Calculated properties

- C2/c BiO2(100) on P63/mmc MoSe2(0001): r2SCAN+rVV10 with HSE06 band edges E_v(BiO2) - E_v(MoSe2) -0.89 eV, E_c(BiO2) - E_c(MoSe2) 0.02 eV
- La3Ag (3 1 0) surface (space group #221): r2SCAN+rVV10 (remark: perhaps lowered by a distortion) specific surface energy 0.86 J m⁻²
- Y3CuO (space group #63): r2SCAN meta-GGA slope of ω(P) for the highest-energy phonon 7.4 cm-1/GPa, mode Grüneisen parameter γ of the highest optical phonon 1.99, minimum phonon Gruneisen parameter with a low-frequency cutoff of 50 cm-1 1.0, volumetric elastic modulus 82 GPa
- Nb5Pd4As4 (space group #87): r2SCAN meta-GGA second-order elastic constant C11 243 GPa, second-order elastic constant C12 130 GPa, second-order elastic constant C13 155 GPa, second-order elastic constant C33 271 GPa, second-order elastic constant C44 76.4 GPa, second-order elastic constant C66 51.7 GPa